Crystal	System	Method	E_b (lowest direct exciton) [eV]	Lowest bright exciton energy [eV]	Refractive index at λ = 589 nm from the Bethe–Salpeter equation	observed
scheelite calcium tungstate	+1.5% biaxial strain in the (001) plane	HSE06+BSE	1.458	4.573	2.040	unstrained CaWO4 (scheelite, I41/a): refractive index 1.92 (at 589 nm, mean index)
wurtzite beryllium oxide	+1.8% shear strain between [11-20] and [0001]	HSE06+BSE	0.659	8.838	1.792	unstrained BeO (P63mc): refractive index 1.718 (powder, fired at 1700 C); unstrained BeO (wurtzite, P63mc): exciton binding energy 175 meV